Calculated properties

When Sc2MgAl (space group P4/mmm) is calculated with r2SCAN, the imaginary part of the interband dielectric function at 0.5 eV is 4.8, the imaginary part of the interband dielectric function at 0.75 eV is 8.2, the imaginary part of the interband dielectric function at 1 eV is 15, the imaginary part of the interband dielectric function at 1.25 eV is 25, the imaginary part of the interband dielectric function at 1.5 eV is 30 and the imaginary part of the interband dielectric function at 2 eV is 23.
We ran r2SCAN on WMoIrRh (space group Pmmm) and found that its formation energy per atom is -0.25 eV/atom.
We ran r2SCAN on Zn2Sb3As (space group P2_1/c) and found that its bulk modulus B0 is 47 GPa.
When Ba6Ca2RuIr3O18 (space group Cm) is calculated with r2SCAN, the density ρ is 7.05 g/cm^3.
When Al3Be deposited on a-ZrO2 is calculated with r2SCAN with HSE06 band edges (remark: a learned potential made the glass; doubtful), the p-type Schottky barrier is 4.22 eV.
When NpRh2Ge2 (space group I4/mmm) is calculated with r2SCAN, the density of states at the Fermi level is 0.45 per eV per atom.
When Mg2InPN4 (space group Pmn21) is calculated with r2SCAN, the elastic constant C44 is 78.2 GPa, the elastic constant C55 is 81.4 GPa and the elastic constant C66 is 74.3 GPa.
We ran SevenNet-l3i5+D3(BJ) (machine-learned potential) on GaAsSiS (space group P3m1) (remark: without LO-TO splitting) and found that its highest Γ-point phonon frequency is 384 cm⁻¹.